Calculated properties

## KNaMoF6 (P-31c)
r2SCAN+U results
energy above hull: 22 meV/atom
density: 2.92 g/cm³

## Ba3Pt7In2 (R-3m)
DFT (r2SCAN) results
interband ε2 (3 eV): 9.5
interband ε2 (5 eV): 6.9